| formula | space group | case | method | remark | result |
|---|---|---|---|---|---|
| NaAcNbN3 | C2/c | - | r2SCAN meta-GGA | - | electron density of states mass 0.61 m_e; effective density of conduction states at 300 K 1.2e+19 per cm³; distance to the next conduction band 0.97 eV; hole mass 1.1 m_e; hole density of states mass 1.4 m_e; effective density of valence states at 300 K 4.3e+19 per cm³ |
| hexagonal Zn2N | P-6m2 | - | r2SCAN meta-GGA | - | formation energy 0.01 eV per atom |
| tetragonal CaCuSi3 | I4mm | - | HSE06 hybrid DFT | - | lowest optical phonon at the zone centre (negative if imaginary) 126.6 cm⁻¹ |
| orthorhombic CsNa2TeCl | Cmcm | - | r2SCAN+rVV10 | - | nearest neighbours (Na–Cl) 2.66 Å; nearest neighbours (Na–Te) 3.13 Å; nearest neighbours (Cs–Cl) 3.45 Å |
| monoclinic NiSnP (100) surface | P21/c | without spin polarization | r2SCAN meta-GGA | - | work function 4.05 eV |
| Pd(100) on top of Ca2GeO4(100), fit 2 | - | - | r2SCAN+rVV10 | this method failed a lab check: work of separation | work of separation 0.963 J/m² |
| monoclinic Nd3VO4Se3 | Pm | - | HSE06 hybrid DFT | 4f levels left out | calculated band gap 1.93 eV |
| orthorhombic MgZn3O4 (110) surface | Cmcm | 11.0 Å thick film | HSE12s | doubtful: it includes the strain energy of another functional's geometry | surface energy 0.86 J/m² |
| trigonal Ca2OsO6 | P-3 | - | r2SCAN+D3(BJ)-ATM | - | mean electronic relative permittivity 7.137; long-wavelength refractive index (mean over directions) 2.672 |
| tetragonal CdZnSe2 | P-4m2 | hole carriers | HSE06 + SOC | - | Seebeck coefficient at 300 K (doping 1e+18 per cm³) 432 μV/K; Seebeck coefficient at 300 K (doping 1e+19 per cm³) 254 μV/K; Seebeck coefficient at 300 K (doping 1e+20 per cm³) 130 μV/K; Seebeck coefficient at 300 K (doping 1e+21 per cm³) 41 μV/K |
| Fm-3m SrSe(100) on Fd-3m ZnAl2S4(100) | - | - | r2SCAN+rVV10 | - | shortest distance across 2.36 Å; interface dipole -1.33 eV |
| tetragonal InGa2AlSb4 | I-4 | - | HSE06 hybrid DFT | - | lowest optical phonon at the zone centre (negative if imaginary) 56.38 cm⁻¹ |